1. La2RhPdZn (space group P2_1/m, No. 11): r2SCAN number of electrons in occupied 4d states per Pd atom 9.3, normalized first moment of the occupied Pd 4d projected density of states about EF -3.19 eV, number of electrons in occupied 3d states per Zn atom 10, normalized first moment of the occupied Zn 3d projected density of states about EF -7.23 eV